{"formula": "rhombohedral Fe5Co2Pd", "sg": "R3m, #160", "xc": "DFT (PBEsol)", "volume of the conventional unit cell (hexagonal axes) [Å³]": 279.1, "number of formula units Z": 3, "volume per atom [Å³]": 11.63}
{"formula": "tetragonal Na2FeCoAs2", "sg": "P-4m2, #115", "xc": "PET-OMat-S (machine-learned potential)", "volume of the conventional unit cell [Å³]": 106.8, "number of atoms in the cell": 6}
{"formula": "C11H10N2O4", "sg": "P-1", "xc": "r2SCAN+rVV10", "volume of the conventional unit cell (54 atoms) [Å³]": 516.2}
{"formula": "L11 NiCu", "sg": "R-3m", "xc": "EAM (force field)", "volume of the conventional unit cell (hexagonal axes, Z = 3) [Å³]": 67.94}